Within r²SCAN+U, CuPdO₂ (space group P4₂/mmc) is found to have a unit cell volume of 186.6 Å³ and a number of formula units Z of 4.
Within DFT-PBE, Ho₂NiGe₃ (space group P6/mmm) is found to have a unit cell volume of 234.5 Å³ and a number of atoms in the cell of 12.
Within DFT-HSE06, MgAgScTe₃ (space group Cm) is found to have a unit cell volume (12 atoms) of 410.4 Å³.
YNiSb (space group P6₃/mmc) was studied in mBEEF, where its unit cell volume (6 atoms) equals 125.3 Å³ and its volume per atom equals 20.89 Å³.
Within DFT-r2SCAN, Ir₂Zn₃ (space group P3̄m1) is found to have a unit cell volume of 77.97 Å³, a number of formula units Z of 1 and a volume per atom of 15.59 Å³.
Within AM05, TiNb3C2P2 (space group P3m1) is found to have a unit cell volume (Z = 1) of 104.7 Å³.
ZnInSnN₃ (space group Cm) was studied in DFT-r2SCAN, where its unit cell volume (Z = 2) equals 170.2 Å³ and its volume per atom equals 14.18 Å³.
Within rev-vdW-DF2, P2S3 (space group P21/c) is found to have a unit cell volume of 439.2 Å³, a number of atoms in the cell of 20 and a volume per atom of 21.96 Å³.
TiPt₄Al (space group F4̄3m) was studied in DFT-PBEsol, where its unit cell volume equals 390.1 Å³ and its number of atoms in the cell equals 24.
Ti₂Pt₃AlGe₃ (space group P3m1) was studied in DFT-r2SCAN, where its unit cell volume (Z = 1) equals 157.2 Å³.
Within DFT-r2SCAN, Pr2Pt3 (space group Cmce) is found to have a unit cell volume of 445.6 Å³ and a number of atoms in the cell of 20.
ZrSiO4 (space group Cmmm) was studied in PET-MAD-S 1.6 (machine-learned potential), where its unit cell volume equals 123.2 Å³, its number of formula units Z equals 2 and its volume per atom equals 10.27 Å³.
Zr2VH6 (space group P4/nmm) was studied in DFT-r2SCAN, where its unit cell volume (18 atoms) equals 145.8 Å³ and its volume per atom equals 8.100 Å³.
Within rev-vdW-DF2, MoSSe (space group P6₃mc) is found to have a unit cell volume of 116.7 Å³, a number of formula units Z of 2 and a volume per atom of 19.46 Å³.
Within optPBE-vdW, La₂SnCl₂ (space group R3̄m) is found to have a unit cell volume (hexagonal axes, 15 atoms) of 501.5 Å³.
Mn₆SiGe₃ (space group R3m) was studied in DFT-PBEsol, where its unit cell volume (hexagonal axes) equals 384.5 Å³ and its number of atoms in the cell equals 30.